We ran r2SCAN+U on rhombohedral Y3VO6 (space group R-3) and found that its Y phonon band center is 199 cm-1, its V phonon band center is 287 cm-1 and its O phonon band center is 401 cm-1.

We ran DFT-r2SCAN on Bi13O20 (space group I23) and found that its Bi phonon band center is 103 cm-1 and its O phonon band center is 343 cm-1.

When rhombohedral InSbSe2 (space group R-3m) is calculated with r2SCAN+rVV10, the centroid of the phonon DOS is 87 cm-1, the first-moment Debye temperature is 168 K, the largest phonon band gap is 0 cm-1, the zero-point vibrational energy (ZPVE) is 16.3 meV atom⁻¹ and the isochoric specific heat capacity (298 K) is 0.249 J/(g K).

We ran DFT-r2SCAN on Ca4Ta2O9 (space group P-3c1) and found that its Ca phonon band center is 235 cm-1, its Ta phonon band center is 178 cm-1 and its O phonon band center is 432 cm-1.